DFT results

| compound | symmetry | functional | unit cell volume [Å³] | number of formula units Z |
|---|---|---|---|---|
| Ag2CuAu9 | C2/m | EAM (force field) | 395.0 | 2 |